1. MnPdPt4As in P4/mmm: DFT (r2SCAN) energy above hull 17 meV/atom, cohesive energy 5.14 eV/atom, states at Fermi level 0.32 per eV per atom, unenhanced Sommerfeld coefficient 5.25 mJ/(mol K²), density 15.32 g/cm³, formation energy with spin-orbit coupling -0.405 eV/atom
2. tetragonal YSi3 in I4/mmm, No. 139: DFT (r2SCAN) energy above hull 161 meV/atom, cohesive energy 4.85 eV/atom, states at Fermi level 0.34 per eV per atom, unenhanced Sommerfeld coefficient 3.16 mJ/(mol K²), density 4.07 g/cm³
3. Co3Ru in I4/mmm: DFT (r2SCAN) energy above hull 139 meV/atom, cohesive energy 4.98 eV/atom, states at Fermi level 0.74 per eV per atom, unenhanced Sommerfeld coefficient 6.96 mJ/(mol K²), density 9.71 g/cm³
4. cubic Ca4Pt7Ge6 in Im-3m, No. 229: DFT (r2SCAN) energy above hull 0.0 meV/atom, cohesive energy 5.09 eV/atom, states at Fermi level 0.40 per eV per atom, unenhanced Sommerfeld coefficient 15.8 mJ/(mol K²), density 10.68 g/cm³, formation energy with spin-orbit coupling -0.870 eV/atom
5. Zr3NbBi in C2/m: DFT (r2SCAN) energy above hull 95 meV/atom, cohesive energy 5.32 eV/atom, states at Fermi level 0.75 per eV per atom, unenhanced Sommerfeld coefficient 8.80 mJ/(mol K²), density 8.36 g/cm³, formation energy with spin-orbit coupling -0.149 eV/atom
6. cubic WMnFeAl in F-43m, No. 216: DFT (r2SCAN) energy above hull 88 meV/atom, cohesive energy 4.95 eV/atom, states at Fermi level 0.09 per eV per atom, unenhanced Sommerfeld coefficient 0.80 mJ/(mol K²), density 10.85 g/cm³, formation energy with spin-orbit coupling -0.080 eV/atom
7. cubic Li2MgIn in Fm-3m, No. 225: DFT (r2SCAN) energy above hull 23 meV/atom, cohesive energy 2.09 eV/atom, states at Fermi level 0.29 per eV per atom, unenhanced Sommerfeld coefficient 2.72 mJ/(mol K²), density 3.42 g/cm³
8. orthorhombic Sr4Cu3Si in Pmm2, No. 25: DFT (r2SCAN) energy above hull 57 meV/atom, cohesive energy 3.10 eV/atom, states at Fermi level 0.53 per eV per atom, unenhanced Sommerfeld coefficient 10.00 mJ/(mol K²), density 4.18 g/cm³
9. AuIBr in P-1: r²SCAN+rVV10 energy above hull 30 meV/atom, cohesive energy 2.33 eV/atom, states at Fermi level 0.50 per eV per atom, unenhanced Sommerfeld coefficient 3.54 mJ/(mol K²), density 7.11 g/cm³, formation energy with spin-orbit coupling -0.062 eV/atom
10. CoNi2Pt8 in C2/m: DFT (r2SCAN) energy above hull 26 meV/atom, cohesive energy 5.50 eV/atom, states at Fermi level 0.92 per eV per atom, unenhanced Sommerfeld coefficient 23.9 mJ/(mol K²), density 18.35 g/cm³, formation energy with spin-orbit coupling -0.082 eV/atom
11. tetragonal Y2Ni4PtAs3 in P-4m2, No. 115: DFT (r2SCAN) energy above hull 78 meV/atom, cohesive energy 4.91 eV/atom, states at Fermi level 0.65 per eV per atom, unenhanced Sommerfeld coefficient 15.4 mJ/(mol K²), density 8.71 g/cm³, formation energy with spin-orbit coupling -0.792 eV/atom
12. orthorhombic TlCe2S6 in Immm, No. 71: r²SCAN+rVV10 energy above hull 0.0 meV/atom, cohesive energy 4.78 eV/atom, states at Fermi level 0.52 per eV per atom, unenhanced Sommerfeld coefficient 11.07 mJ/(mol K²), density 4.97 g/cm³, formation energy with spin-orbit coupling -1.488 eV/atom